formula, functional, remark, vibrational entropy at 300 K [k_B per atom], zero-point energy [meV/atom]
non-crystalline Co82B18 (at.%), r2SCAN, a learned potential made the glass, 3.10, 47.2
amorphous Si56Ge24Mg20 oxide, r²SCAN+rVV10, a learned potential made the glass, 1.89, 93.3
(SiO2)0.788(BaO)0.176(B2O3)0.036 glass, r²SCAN+rVV10, a learned potential made the glass, 2.00, 98.0
amorphous Si58Al33Sr9 oxynitride with 50% N, r²SCAN+rVV10, a learned potential made the glass, 1.56, 99.3
Si0.53Al0.47O1.177N0.392 glass, r²SCAN+rVV10, a learned potential made the glass, 1.52, 100
(TiO2)0.883(Al2O3)0.117 glass, r²SCAN+rVV10, a learned potential made the glass, 1.94, 78.2
12.2Y2O3·22Al2O3·65.8SiO2 glass, r²SCAN+rVV10, a learned potential made the glass, 1.82, 93.2
(Al2O3)0.351(CaO)0.473(SiO2)0.176 glass, r²SCAN+rVV10, a learned potential made the glass, 1.96, 83.2
non-crystalline Co82Ta6B12 (at.%), r2SCAN, a learned potential made the glass, 3.39, 42.4
Sb30Se41S29 glass (at.%), r²SCAN+rVV10, a learned potential made the glass, 4.93, 27.3
(Al2O3)0.515(MgO)0.333(SiO2)0.152 glass, r²SCAN+rVV10, a learned potential made the glass, 1.65, 89.6
(SiO2)0.785(La2O3)0.105(SrO)0.11 glass, r²SCAN+rVV10, a learned potential made the glass, 2.07, 90.9
(HfO2)0.56(TiO2)0.44 glass, r²SCAN+rVV10, a learned potential made the glass, 2.27, 71.1
(ZnO)0.75(SiO2)0.25 glass, r²SCAN+rVV10, a learned potential made the glass, 2.49, 72.6
(HfO2)0.83(PbO)0.12(SiO2)0.05 glass, r²SCAN+rVV10, a learned potential made the glass, 2.59, 66.6
Ge28Si10As10Se52 glass (at.%), r²SCAN+rVV10, a learned potential made the glass, 4.55, 31.1
amorphous C87Si13 at 2.571 g/cm³, r²SCAN+rVV10, a learned potential made the glass, 0.805, 148
As27Te29Se17S27 glass (at.%), r²SCAN+rVV10, a learned potential made the glass, 4.98, 27.7
B75N15Si10 glass (density 2.677 g/cm³), r²SCAN+rVV10, a learned potential made the glass, 0.955, 121
(SiO2)0.667(B2O3)0.167(Na2O)0.167 glass, r²SCAN+rVV10, a learned potential made the glass; the cells have voids, 1.92, 102
(Nb2O5)0.291(La2O3)0.283(HfO2)0.425 glass, r²SCAN+rVV10, a learned potential made the glass, 2.62, 64.1
Ga13Ge7Sb50S30 glass (at.%), r²SCAN+rVV10, a learned potential made the glass; the alloy has partly unmixed, 4.73, 28.8
non-crystalline Fe76Zr2Si13B9 (at.%), r2SCAN, a learned potential made the glass, 3.20, 44.3
Hf0.6La0.4O0.79N0.673 glass, r²SCAN+rVV10, a learned potential made the glass, 2.85, 59.7